DFT results

trigonal SrZn$_2$As$_2$ (space group P$\bar{3}$m1, #164), electrons by HSE06 + spin-orbit coupling => 300 K Seebeck coefficient when doped to 1e+18 carriers per cubic centimeter -407 μV/K, 300 K Seebeck coefficient when doped to 1e+19 carriers per cubic centimeter -214 μV/K, 300 K Seebeck coefficient when doped to 1e+20 carriers per cubic centimeter -81 μV/K, 300 K Seebeck coefficient when doped to 1e+21 carriers per cubic centimeter -33 μV/K
rhombohedral Y$_3$Fe$_7$Cu$_2$ (space group R$\bar{3}$m, #166) by r2SCAN => ρλ along the worst axis 19.5 ×10⁻¹⁶ Ω m², spin polarization of the current 64 %
hexagonal NbVSe$_4$ (space group P$\bar{6}$m2, #187) by r2SCAN+rVV10 => m(Nb) 0.51 μB, m(V) 1.09 μB
monoclinic La$_8$CoPdPt$_2$ (space group P2/m, #10) by r2SCAN => La-5d N(E$_F$) per eV per La atom 0.77, La-4f N(E$_F$) per eV per La atom 0.081, Co-3d N(E$_F$) per eV per Co atom 0.28, Pd-4d N(E$_F$) per eV per Pd atom 0.10, Pt-5d N(E$_F$) per eV per Pt atom 0.089
tetragonal NiAlIO$_6$ (space group P4$_2$nm, #102) by r2SCAN => energy above the convex hull 0.0 meV atom⁻¹, atomization energy per atom 4.30 eV/atom, calculated density 5.67 g/cc, energy of formation including the spin-orbit interaction -1.338 eV/atom
trigonal BaBi$_2$O$_6$ (space group P$\bar{3}$1m, #162) by PBEsol, with the gap widened to HSE06's => ion-clamped dielectric constant (E$_g$ increased to the HSE06 value) 3.8, static dielectric constant ε$_0$ with a scissor correction to the HSE06 gap 12.1
rhombohedral Ba$_3$Pd$_7$Sn$_2$ (space group R$\bar{3}$m, #166) by r2SCAN => EFG V$_{zz}$ (Sn) -12.1 ×10²¹ V/m², Sn-site field-gradient asymmetry parameter 0.00
orthorhombic Ba$_2$MgP$_2$ (space group Cmc2$_1$, #36) by r2SCAN and r2SCAN+rVV10 => refractive index for light polarized along the a axis 2.761, refractive index for light polarized along the b axis 2.685, n$_c$ 2.798
monoclinic MgMnV$_4$O$_{12}$ (space group C2, #5) by r2SCAN+U => m$_e$* (DOS) 7.5 m₀, N$_C$ (300 K) 5.1e+20 per cm³, spacing of the two lowest conduction bands in the spin channel of the CBM 0.01 eV, separation between E$_c$↑ and E$_c$↓ 0.05 eV, hole mass 17 m₀, hole density-of-states effective mass 8.8 m₀
orthorhombic Ca$_6$Cu$_2$Ga (space group Immm, #71) by r2SCAN => mean Bader charge on calcium atoms 1.17 e, mean Bader charge on copper atoms -1.74 e, mean Bader charge on gallium atoms -2.59 e
amorphous germanium-tellurium-selenium (16 at.% Ge, 9 at.% Te and 75 at.% Se) by r2SCAN+rVV10 (remark: a learned potential made the glass; this method failed its lab check; its conductivities tend to be low) => harmonic (Allen-Feldman) thermal conductivity at 600 K 0.133 W/mK
tetragonal WNbSi$_2$ (space group P4mm, #99) by LDA => near-Fermi-level density of states (DOS, window half-width ≈ 0.2 eV) 0.430 states/eV per atom, Fermi velocity averaged over the Fermi surface 4.090 10⁵ m/s
β-Y$_2$Si$_2$O$_7$, F-for-O substitution, Wyckoff position 4i (0.38, 0, 0.71) by r2SCAN with HSE06 band edges => spectral width of the emission at T = 300 K (h⁺ capture, initial q = -1) 0.77 eV
trigonal CdPtCl$_6$ (space group P$\bar{3}$1c, #163) by HSE06 => computed E$_g$^dir 3.38 eV, computed band gap including spin-orbit coupling 3.39 eV, computed minimum direct band gap with spin-orbit coupling 3.39 eV
CaB3O3(OH)5·4H2O (space group P21/c) by LAK => cell parameter a 8.288 Å, b 12.089 Å, c 10.560 Å, lattice parameter β 114.16 degrees
triclinic Sr$_{12}$Fe$_8$O$_{27}$ (space group P$\bar{1}$, #2) by HSE06 => computed energy gap for one spin direction 2.31 eV
hexagonal CsLaO$_2$ (space group P6$_3$/mmc, #194) by r2SCAN => EFG V$_{zz}$ (Cs) -20.0 ×10²¹ V/m², Cs-site field-gradient asymmetry parameter 0.00, abs(C$_Q$) for Cs 1.66 MHz, highest Cs NQR frequency 0.355 MHz, EFG V$_{zz}$ (La) 20.7 ×10²¹ V/m², La-site field-gradient asymmetry parameter 0.00
tetragonal Mo$_4$CrSi$_3$ (space group I4/mcm, #140), (110) surface plane, 2 Si termination above 2 Mo by r2SCAN => electron work function 4.82 eV
rhombohedral PdPbBr$_6$ (space group R$\bar{3}$m, #166) by r2SCAN (remark: doubtful) => one-third of the trace of the high-frequency dielectric tensor 8.690, directionally averaged long-wavelength refractive index 2.948
BeAl2SnN4 (space group Pc) by r2SCAN => computed energy gap 3.14 eV
Ca3MgRh (space group C2/m) by r2SCAN => abs. cross section per particle volume (small sphere in water, 400–700 nm) 41 μm²/μm³, abs. cross section per particle volume (small sphere in water, 700–1350 nm) 6.9 μm²/μm³
tetragonal CdNbPt$_2$ (space group P4/mmm, #123) by RPA@r2SCAN => ΔE$_f$ -0.59 eV/atom
trigonal NaTbSnCl$_6$ (space group P$\bar{3}$1c, #163) by r2SCAN+rVV10 (remark: 4f levels left out) => energy above the convex hull 40 meV atom⁻¹, calculated density 3.43 g/cc, energy of formation including the spin-orbit interaction -2.050 eV/atom
tetragonal ZrTaNb (space group I4mm, #107) by r2SCAN => plasma frequency 5.34 eV, Fermi-surface rms average of v$_F$ 4.08 ×10⁵ m/s, ρ$_0$ × λ 7.58 ×10⁻¹⁶ Ω m², lowest plasma frequency ω$_p$ 4.29 eV, largest principal plasma frequency 5.79 eV, resistivity scaling figure of merit ρλ for the best axis 6.49 ×10⁻¹⁶ Ω m²
P$\bar{1}$ In$_4$Sn$_3$O$_{12}$ (100) on a C2/m AlNbO$_4$ (110) substrate by r2SCAN+rVV10 => interface separation energy 1.40 J m⁻², shortest film–substrate distance 1.87 Å, dipole-induced potential shift at the interface -0.498 eV
3C-SiC (space group F-43m), Cr on Si's site by r2SCAN, against HSE06's band edges => donor ionization energy 1.64 eV, deepest defect level measured from the nearest band edge 0.59 eV, defect luminescence band maximum 1.30 eV
tetragonal VW$_7$ (space group P4/mmm, #123) by the Boltzmann equation for a metal (on r2SCAN's electron-phonon coupling, with PBEsol's spin-orbit correction) => electron MFP at 300 K (r²SCAN, incl. SOC correction if any) 23.0 nm, r2SCAN electron-phonon resistivity at 300 K, SOC-corrected where applicable 6.29 μΩ·cm, r2SCAN square-wire resistivity ρ (w = 8 nm, T = 300 K, any SOC correction included) 22.2 μΩ·cm, Drude scattering time τ at 300 K 23.0 fs, ρ$_{max}$/ρ$_{min}$ over directions (r2SCAN, SOC-corrected where applicable) 1.03, ρ$_{ph}$(300 K) along the best-conducting direction (r2SCAN, SOC-corrected where applicable) 6.22 μΩ·cm
cubic TiNiPdGa (space group F$\bar{4}$3m, #216) by r2SCAN => bulk modulus B$_0$ 176 GPa
Zn3TeN4 (space group I-42m) by HISS => softest optical mode frequency at q = 0 (negative if unstable) 160.5 cm⁻¹
triclinic Rb$_2$SnTe$_3$ (space group P$\bar{1}$, #2) by r2SCAN+rVV10 => magnetization M 0.00 μB/atom
tetragonal BaPbCl$_4$ (space group P4/mmm, #123), neutral Cl monovacancy, 24-atom supercell, elemental reference states by PET-OMat-S (machine-learned potential) => formation enthalpy 3.26 eV
amorphous Na$_2$Si$_2$O$_5$, Ce-for-Si substitution, mean of the individual site values by r2SCAN (remark: the same calculation in HSE06 failed its lab check; a learned potential made the glass) => (1+/0) level relative to the valence band maximum -0.20 eV, (0/1-) level relative to the valence band maximum 2.70 eV